Simulation summary

CaLaAs₂ (P6₃/mmc); r²SCAN; conventional cell volume 452.5 Å³; number of formula units Z 4; volume per atom 28.28 Å³
CsNaO (P4/nmm); HSE; conventional cell volume (Z = 2) 134.3 Å³; volume per atom 22.38 Å³
Ca2PtSi3 (Fmmm); r²SCAN; conventional cell volume (48 atoms) 997.0 Å³
Y₄Rh₂Au (R3̄m); r²SCAN; conventional cell volume (hexagonal axes, 21 atoms) 491.4 Å³
GaScO₃ (R3m); MACE-MPA-0 (machine-learned potential); conventional cell volume (hexagonal axes) 179.4 Å³; number of atoms in the cell 15; volume per atom 11.96 Å³
SnGeSi₄ (I4̄m2); HSE; conventional cell volume (Z = 2) 272.2 Å³
HInO₂ (Pmn2₁); r2SCAN+rVV10; conventional cell volume 79.44 Å³; number of atoms in the cell 8
Sr₂MnOS₃ (P2₁); r²SCAN; conventional cell volume 1235 Å³; number of formula units Z 8
CsLaTe₂ (R3̄m); optB88-vdW; conventional cell volume (hexagonal axes, 12 atoms) 523.5 Å³
Ru₂Ir (C2/m); GGA-PBE; conventional cell volume 168.1 Å³; number of formula units Z 4
Sr₃SnN (Cmmm); r2SCAN+rVV10; conventional cell volume 558.6 Å³; number of formula units Z 4
CaV2Si2O8 (P-3c1); PBE+U; conventional cell volume (Z = 2) 373.1 Å³
elpasolite cesium silver antimony chloride; GGA-PBEsol; conventional cell volume 1180 Å³; number of atoms in the cell 40
NiBi₂HfO₆ (R3); MACE-MPA-0 (machine-learned potential); conventional cell volume (hexagonal axes, Z = 3) 408.3 Å³
β-magnesium molybdate; PET-OMAD-S (machine-learned potential); conventional cell volume 644.6 Å³; number of formula units Z 8
Ba₂CdAsP (Ima2); GGA-PBEsol; conventional cell volume 615.1 Å³; number of formula units Z 4
AsSe (arsenic monoselenide) (P3̄m1); MACE-MPA-0+D3(BJ) (machine-learned potential); conventional cell volume 270.9 Å³; number of formula units Z 6
cubic Laves phase NbCr₂; HSE; conventional cell volume (24 atoms) 324.2 Å³
Ca₂SOCl₂ (C2); rev-vdW-DF2; conventional cell volume (12 atoms) 269.6 Å³
UPt₄Ag (F4̄3m); r²SCAN; conventional cell volume 420.6 Å³; number of formula units Z 4
FePd₂Cu (P4/mmm); r2SCAN+rVV10; conventional cell volume 53.38 Å³; number of atoms in the cell 4
Mn6NiBi2 (P-62m); HSE; conventional cell volume (Z = 1) 180.0 Å³
Mg₇Zn (P6̄m2); GGA-PBEsol; conventional cell volume 169.0 Å³; number of formula units Z 1; volume per atom 21.13 Å³
LiAlAsCl7 (P63mc); r2SCAN+D4; conventional cell volume (Z = 2) 558.2 Å³; volume per atom 27.91 Å³
osarsite (OsAsS) (P2₁/c); PET-OMAD-S (machine-learned potential); conventional cell volume (12 atoms) 194.3 Å³
PtHg₃Se₃Te (P4/mmm); r²SCAN; conventional cell volume 185.4 Å³; number of atoms in the cell 8; volume per atom 23.17 Å³
Ti₄MnPd₃ (P4/mmm); r2SCAN+rVV10; conventional cell volume 117.6 Å³; number of atoms in the cell 8; volume per atom 14.70 Å³
GeSeTe (C2/m); r2SCAN+D3(BJ)+SOC; conventional cell volume 351.2 Å³; number of formula units Z 4
Ho₂Au (Pnma); r²SCAN; conventional cell volume 305.4 Å³; number of atoms in the cell 12
MgTi4C2N3 (R-3m); r²SCAN; conventional cell volume (hexagonal axes, Z = 3) 295.8 Å³; volume per atom 9.860 Å³
Y₂W (I4/mmm); rMS-RPBEl; conventional cell volume (Z = 2) 159.8 Å³; volume per atom 26.63 Å³
MgCd2HgTe4 (Amm2); GGA-PBEsol; conventional cell volume 544.6 Å³; number of formula units Z 2